Calculated properties

Within PBE (frozen lattice), Ge knocked out of GaP at +2% strain is found to have a displacement threshold of 9.30 eV and a barrier against return of 1.77 eV.